{"compound": "tetragonal LaIr2Si2", "space_group": "#139", "method": "r2SCAN", "absorptive part of the interband relative permittivity at 3 eV": 13, "absorptive part of the interband relative permittivity at 5 eV": 10}
{"compound": "tetragonal NbPd6Bi", "space_group": "#123", "method": "r2SCAN", "absorptive part of the interband relative permittivity at 3 eV": 21, "absorptive part of the interband relative permittivity at 5 eV": 7.2}
{"compound": "orthorhombic LaAgAu2", "space_group": "#59", "method": "r2SCAN", "absorptive part of the interband relative permittivity at 0.5 eV": 60, "absorptive part of the interband relative permittivity at 0.75 eV": 39, "absorptive part of the interband relative permittivity at 1 eV": 29, "absorptive part of the interband relative permittivity at 1.25 eV": 23, "absorptive part of the interband relative permittivity at 1.5 eV": 21, "absorptive part of the interband relative permittivity at 2 eV": 16}
{"compound": "orthorhombic Pr3Ag4Sn4", "space_group": "#71", "method": "r2SCAN", "absorptive part of the interband relative permittivity at 0.5 eV": 35, "absorptive part of the interband relative permittivity at 0.75 eV": 20, "absorptive part of the interband relative permittivity at 1 eV": 16, "absorptive part of the interband relative permittivity at 1.25 eV": 19, "absorptive part of the interband relative permittivity at 1.5 eV": 24, "absorptive part of the interband relative permittivity at 2 eV": 18}
{"compound": "Y3In5", "space_group": "Cmcm", "method": "r2SCAN", "absorptive part of the interband relative permittivity at 3 eV": 14, "absorptive part of the interband relative permittivity at 5 eV": 8.2}
{"compound": "orthorhombic Mg2Ir2Si", "space_group": "#71", "method": "r2SCAN", "absorptive part of the interband relative permittivity at 0.5 eV": 41, "absorptive part of the interband relative permittivity at 0.75 eV": 25, "absorptive part of the interband relative permittivity at 1 eV": 13, "absorptive part of the interband relative permittivity at 1.25 eV": 8.6, "absorptive part of the interband relative permittivity at 1.5 eV": 12, "absorptive part of the interband relative permittivity at 2 eV": 9.3}
{"compound": "monoclinic Ba2SrSn2Sb4", "space_group": "#12", "method": "r²SCAN+rVV10", "absorptive part of the interband relative permittivity at 3 eV": 15, "absorptive part of the interband relative permittivity at 5 eV": 7.1}
{"compound": "orthorhombic La3Rh4Sn4", "space_group": "#71", "method": "r2SCAN", "absorptive part of the interband relative permittivity at 3 eV": 15, "absorptive part of the interband relative permittivity at 5 eV": 8.7}
{"compound": "Sc4IrGa12", "space_group": "Im-3m", "method": "r2SCAN", "absorptive part of the interband relative permittivity at 0.5 eV": 104, "absorptive part of the interband relative permittivity at 0.75 eV": 74, "absorptive part of the interband relative permittivity at 1 eV": 40, "absorptive part of the interband relative permittivity at 1.25 eV": 43, "absorptive part of the interband relative permittivity at 1.5 eV": 37, "absorptive part of the interband relative permittivity at 2 eV": 20}
{"compound": "tetragonal TiRu3Al2", "space_group": "#123", "method": "r2SCAN", "absorptive part of the interband relative permittivity at 3 eV": 23, "absorptive part of the interband relative permittivity at 5 eV": 9.2}
{"compound": "hexagonal PdCd2In", "space_group": "#194", "method": "r2SCAN", "absorptive part of the interband relative permittivity at 0.5 eV": 19, "absorptive part of the interband relative permittivity at 0.75 eV": 8.7, "absorptive part of the interband relative permittivity at 1 eV": 15, "absorptive part of the interband relative permittivity at 1.25 eV": 17, "absorptive part of the interband relative permittivity at 1.5 eV": 25, "absorptive part of the interband relative permittivity at 2 eV": 29}
{"compound": "ScMg2Zr4", "space_group": "Cmmm", "method": "r2SCAN", "absorptive part of the interband relative permittivity at 0.5 eV": 93, "absorptive part of the interband relative permittivity at 0.75 eV": 66, "absorptive part of the interband relative permittivity at 1 eV": 50, "absorptive part of the interband relative permittivity at 1.25 eV": 37, "absorptive part of the interband relative permittivity at 1.5 eV": 29, "absorptive part of the interband relative permittivity at 2 eV": 19}
{"compound": "triclinic Ag4Au3In2", "space_group": "#2", "method": "r2SCAN", "absorptive part of the interband relative permittivity at 0.5 eV": 121, "absorptive part of the interband relative permittivity at 0.75 eV": 65, "absorptive part of the interband relative permittivity at 1 eV": 32, "absorptive part of the interband relative permittivity at 1.25 eV": 19, "absorptive part of the interband relative permittivity at 1.5 eV": 15, "absorptive part of the interband relative permittivity at 2 eV": 13}
{"compound": "tetragonal Y2Mg2Ag", "space_group": "#139", "method": "r2SCAN", "absorptive part of the interband relative permittivity at 3 eV": 5.8, "absorptive part of the interband relative permittivity at 5 eV": 4.2}
{"compound": "monoclinic Ba8PdPt2In", "space_group": "#10", "method": "r2SCAN", "absorptive part of the interband relative permittivity at 0.5 eV": 24, "absorptive part of the interband relative permittivity at 0.75 eV": 25, "absorptive part of the interband relative permittivity at 1 eV": 25, "absorptive part of the interband relative permittivity at 1.25 eV": 20, "absorptive part of the interband relative permittivity at 1.5 eV": 17, "absorptive part of the interband relative permittivity at 2 eV": 9.0}
{"compound": "Y4SiCBi", "space_group": "Cmcm", "method": "r2SCAN", "absorptive part of the interband relative permittivity at 3 eV": 12, "absorptive part of the interband relative permittivity at 5 eV": 9.0}
{"compound": "tetragonal MnNi5Zn4", "space_group": "#123", "method": "r2SCAN", "absorptive part of the interband relative permittivity at 0.5 eV": 51, "absorptive part of the interband relative permittivity at 0.75 eV": 32, "absorptive part of the interband relative permittivity at 1 eV": 22, "absorptive part of the interband relative permittivity at 1.25 eV": 19, "absorptive part of the interband relative permittivity at 1.5 eV": 19, "absorptive part of the interband relative permittivity at 2 eV": 14}
{"compound": "tetragonal Mn2IrSi", "space_group": "#119", "method": "r2SCAN", "absorptive part of the interband relative permittivity at 0.5 eV": 43, "absorptive part of the interband relative permittivity at 0.75 eV": 40, "absorptive part of the interband relative permittivity at 1 eV": 29, "absorptive part of the interband relative permittivity at 1.25 eV": 30, "absorptive part of the interband relative permittivity at 1.5 eV": 27, "absorptive part of the interband relative permittivity at 2 eV": 23}
{"compound": "Li3PrBi2", "space_group": "P-3m1", "method": "r2SCAN", "absorptive part of the interband relative permittivity at 0.5 eV": 0.25, "absorptive part of the interband relative permittivity at 0.75 eV": 0.11, "absorptive part of the interband relative permittivity at 1 eV": 5.5, "absorptive part of the interband relative permittivity at 1.25 eV": 10, "absorptive part of the interband relative permittivity at 1.5 eV": 17, "absorptive part of the interband relative permittivity at 2 eV": 14}